{"compound": "Al2 As2 Ca1", "space_group": "P63/mmc", "system": "start: r²SCAN, carriers: holes", "method": "G₀W₀@r²SCAN", "assured m*_DOS,h (G₀W₀) [m_0]": 0.36}